Calculated properties

Q: What does HSE06 hybrid DFT give for the complex formed by W replacing In and Mg replacing Zn in InGaZnO₄ (P2/m, No. 10) (ordered arrangement of the alloy atoms) (remark: Mg_Zn–W_In(+3) may not be converged; shallow levels aren't counted)?
A: The highest thermodynamically stable charge state is 3 e.

Task: estimate the HSE06 hybrid DFT result for the complex formed by a substitutional In impurity and a substitutional Ga impurity in Si (remark: shallow levels aren't counted).
Answer: highest thermodynamically stable charge state 0 e and lowest stable q -2 e

Task: estimate the HSE06 hybrid DFT result for the complex formed by Zn replacing Ga and Be replacing Ga in GaN (remark: the host may rearrange around Be_Ga–Zn_Ga(+1); shallow levels aren't counted).
Answer: highest thermodynamically stable charge state 1 e

Q: What does HSE06 hybrid DFT give for a vacancy of Ge next to interstitial Li in diamond-cubic Ge (Fd-3m) (remark: the atom fills the vacancy; shallow levels aren't counted)?
A: The highest thermodynamically stable charge state is 0 e and the lowest stable q is -3 e.

Task: estimate the HSE06 hybrid DFT result for the complex formed by Si replacing B and Mg replacing B in c-BN (remark: shallow levels aren't counted).
Answer: highest thermodynamically stable charge state 1 e and lowest stable q 0 e

Task: estimate the HSE06 hybrid DFT result for the complex formed by an interstitial H atom and C replacing O in monoclinic Ga₂O₃ (remark: C_O–H_i(+5) may not be converged; the host may rearrange around C_O–H_i(+5); shallow levels aren't counted).
Answer: highest thermodynamically stable charge state 5 e

Task: estimate the HSE06 hybrid DFT result for the complex formed by a missing Ga atom and S replacing As in CuAu-I ordered InGaAs₂ (P-4m2, No. 115) (ordered arrangement of the alloy atoms) (remark: S_As–v_Ga(0) may not be converged; shallow levels aren't counted).
Answer: highest thermodynamically stable charge state 0 e

Task: estimate the HSE06 hybrid DFT result for the complex formed by an interstitial H atom and Cl replacing C in 4H-SiC (P6₃mc, No. 186) (remark: Cl_C–H_i(+4) may not be converged; shallow levels aren't counted).
Answer: highest thermodynamically stable charge state 4 e

Task: estimate the HSE06 hybrid DFT result for S on O's site next to a vacancy of O in wurtzite ZnO (P63mc) (remark: shallow levels aren't counted).
Answer: highest thermodynamically stable charge state 2 e and lowest stable q 0 e

Q: What does HSE06 hybrid DFT give for the complex formed by Ti replacing Zr and N replacing O in m-ZrO₂ (remark: N_O–Ti_Zr(+7) may not be converged; shallow levels aren't counted)?
A: The highest thermodynamically stable charge state is 7 e.

Q: What does HSE06 hybrid DFT give for the complex formed by an interstitial H atom and N replacing O in MgO (remark: N_O–H_i(+4) may not be converged; shallow levels aren't counted)?
A: The highest thermodynamically stable charge state is 4 e.

Task: estimate the HSE06 hybrid DFT result for the complex formed by an interstitial F atom and Zr replacing Si in alpha-quartz SiO₂ (remark: Zr_Si–F_i(+1) can rearrange into a lower defect; Zr_Si–F_i can rearrange into a lower defect; the host may rearrange around Zr_Si–F_i(+1); shallow levels aren't counted).
Answer: highest thermodynamically stable charge state 1 e